perovskite potassium trifluoromagnesate [Pm3̄m] | PET-MAD-S 1.6+D3(BJ) (machine-learned potential) | E_form: -3.6 eV atom⁻¹
tetragonal Li₄Mn₃GeP₂ [P4mm] | r²SCAN | maximum atomic magnetic moment μ_max: 3.86 μB | net magnetization: 0.00 T | energetic preference for ferromagnetism over the lowest-lying alternative ordering: -401 meV per magnetic atom
Ti2Be4B2C3 [R-3m] | r2SCAN+rVV10 | magnetization M: 0.0 μB per atom
Sr2AgPBr2 [R-3m] | HSE06 | computed bandgap energy: 1.4 eV
orthorhombic Sc-Mn-Al compound ScMn₂Al₃ [Pmmm] | r²SCAN | cell volume per atom: 16 Å3/atom
NbTe2 [P2/m] | r2SCAN+rVV10 | E_form: -0.5 eV atom⁻¹
trigonal ordered MgS₀.₅Se₀.₅ [P3m1] | PBEsol | E_form: -1.3 eV atom⁻¹
monoclinic cesium rubidium molybdenum oxide Cs₂Rb₂MoO₅ [C2] | r2SCAN, of the electrons alone, at long wavelengths | refractive index: 1.756 | Δn: 0.134